First-principles data

compound & space group & system & theory & result & measured \\
\hline
Pd$_3$Ge & I4/mcm & - & r2SCAN, harmonic & ω$_{upper}$/ω$_{lower}$ of the lowest phonon gap (r2SCAN, 1 if none) 1.06; ZPVE (r²SCAN) 25.5 meV per atom; vibrational entropy S$_{vib}$ at 298 K (r2SCAN) 154.0 J/(mol K) & - \\
CaNiH$_3$ & Pm-3m & at: R & r2SCAN, harmonic & ω$_{upper}$/ω$_{lower}$ of the lowest phonon gap (r2SCAN, 1 if none) 2.69; ZPVE (r²SCAN) 120.7 meV per atom; vibrational entropy S$_{vib}$ at 298 K (r2SCAN) 64.5 J/(mol K); frequency of the octahedral tilting phonon from r2SCAN (imaginary values given as negative) 695 cm-1; r²SCAN minimum R-point phonon frequency (negative values denote imaginary frequencies) 193 cm-1 & - \\
Na$_2$Sr$_2$Ti$_4$VSi$_2$O$_{16}$(PO$_4$) & C2 & - & r2SCAN, harmonic & ω$_{upper}$/ω$_{lower}$ of the lowest phonon gap (r2SCAN, 1 if none) 1; ZPVE (r²SCAN) 77.4 meV per atom; vibrational entropy S$_{vib}$ at 298 K (r2SCAN) 573 J/(mol K) & - \\
LaNiGe$_3$ & I4mm & - & r2SCAN, harmonic & ω$_{upper}$/ω$_{lower}$ of the lowest phonon gap (r2SCAN, 1 if none) 1; ZPVE (r²SCAN) 27.9 meV per atom; vibrational entropy S$_{vib}$ at 298 K (r2SCAN) 178.5 J/(mol K) & - \\
Zn$_2$Se$_2$·5H$_2$O & C2 & - & r2SCAN+D4, harmonic & ω$_{upper}$/ω$_{lower}$ of the lowest phonon gap (r2SCAN, 1 if none) 1.06; ZPVE (r²SCAN) 188.7 meV per atom; vibrational entropy S$_{vib}$ at 298 K (r2SCAN) 327 J/(mol K); harmonic heat capacity C$_V$ at 298 K (r2SCAN) 258 J/(mol K) & - \\
antifluorite Be$_2$C & - & - & r2SCAN+rVV10, harmonic & ω$_{upper}$/ω$_{lower}$ of the lowest phonon gap (r2SCAN, 1 if none) 1; ZPVE (r²SCAN) 116.6 meV per atom; vibrational entropy S$_{vib}$ at 298 K (r2SCAN) 18.9 J/(mol K) & standard entropy = 3.9 cal/(mol K) (298 K) \\
RbKPtP$_2$ & Cmcm & element: Rb & r2SCAN+rVV10, harmonic & ω$_{upper}$/ω$_{lower}$ of the lowest phonon gap (r2SCAN, 1 if none) 1.11; ZPVE (r²SCAN) 29.2 meV per atom; vibrational entropy S$_{vib}$ at 298 K (r2SCAN) 198.5 J/(mol K); Rb phonon band center from r2SCAN 67 cm-1; r²SCAN average force constant of rubidium 25 N/m; RMS displacement of Rb along one axis at 0 K (r2SCAN) 0.0573 Å & - \\
Nb$_2$Sn & Cmcm & element: Sn & r2SCAN, harmonic & ω$_{upper}$/ω$_{lower}$ of the lowest phonon gap (r2SCAN, 1 if none) 1; ZPVE (r²SCAN) 30.2 meV per atom; vibrational entropy S$_{vib}$ at 298 K (r2SCAN) 98.7 J/(mol K); Sn phonon band center from r2SCAN 148 cm-1; r²SCAN average force constant of tin 168 N/m; RMS displacement of Sn along one axis at 0 K (r2SCAN) 0.0331 Å & - \\
PaAl$_4$ & I4/mmm & - & r2SCAN, harmonic & ω$_{upper}$/ω$_{lower}$ of the lowest phonon gap (r2SCAN, 1 if none) 1.22; ZPVE (r²SCAN) 41.8 meV per atom; vibrational entropy S$_{vib}$ at 298 K (r2SCAN) 144.5 J/(mol K) & - \\
CsCl-type LiTl & - & at: M & r2SCAN, harmonic & ω$_{upper}$/ω$_{lower}$ of the lowest phonon gap (r2SCAN, 1 if none) 3.7; ZPVE (r²SCAN) 28.0 meV per atom; vibrational entropy S$_{vib}$ at 298 K (r2SCAN) 85.0 J/(mol K); lowest phonon frequency at the M point (r2SCAN, negative if imaginary) 33 cm-1 & - \\
Li2BaSn & Fm-3m & - & r2SCAN, harmonic & ω$_{upper}$/ω$_{lower}$ of the lowest phonon gap (r2SCAN, 1 if none) 2.3; ZPVE (r²SCAN) 29.3 meV per atom; vibrational entropy S$_{vib}$ at 298 K (r2SCAN) 152.4 J/(mol K) & - \\
Ba$_2$Cd(BO$_3$)$_2$ & R-3m & - & r2SCAN, harmonic & ω$_{upper}$/ω$_{lower}$ of the lowest phonon gap (r2SCAN, 1 if none) 1.59; ZPVE (r²SCAN) 79.7 meV per atom; vibrational entropy S$_{vib}$ at 298 K (r2SCAN) 251 J/(mol K); harmonic heat capacity C$_V$ at 298 K (r2SCAN) 195 J/(mol K) & - \\
LuAlC & Cmcm & - & r2SCAN+rVV10, harmonic & ω$_{upper}$/ω$_{lower}$ of the lowest phonon gap (r2SCAN, 1 if none) 1.26; ZPVE (r²SCAN) 59.5 meV per atom; vibrational entropy S$_{vib}$ at 298 K (r2SCAN) 66.0 J/(mol K); harmonic heat capacity C$_V$ at 298 K (r2SCAN) 59.7 J/(mol K) & - \\
Hf$_2$CoCuSn$_2$ & P-4m2 & element: Sn & r2SCAN, harmonic & ω$_{upper}$/ω$_{lower}$ of the lowest phonon gap (r2SCAN, 1 if none) 1.04; ZPVE (r²SCAN) 29.8 meV per atom; vibrational entropy S$_{vib}$ at 298 K (r2SCAN) 202.8 J/(mol K); Sn phonon band center from r2SCAN 151 cm-1; r²SCAN average force constant of tin 174 N/m; RMS displacement of Sn along one axis at 0 K (r2SCAN) 0.0326 Å & - \\
ZnBeGe2N4 & Pc & element: Ge & r2SCAN+rVV10, harmonic & ω$_{upper}$/ω$_{lower}$ of the lowest phonon gap (r2SCAN, 1 if none) 1.37; ZPVE (r²SCAN) 88.9 meV per atom; vibrational entropy S$_{vib}$ at 298 K (r2SCAN) 107.2 J/(mol K); Ge phonon band center from r2SCAN 287 cm-1; r²SCAN average force constant of germanium 464 N/m & - \\
LaIn2Sn & P4/mmm & - & r2SCAN, harmonic & ω$_{upper}$/ω$_{lower}$ of the lowest phonon gap (r2SCAN, 1 if none) 1; ZPVE (r²SCAN) 16.5 meV per atom; vibrational entropy S$_{vib}$ at 298 K (r2SCAN) 191.6 J/(mol K) & - \\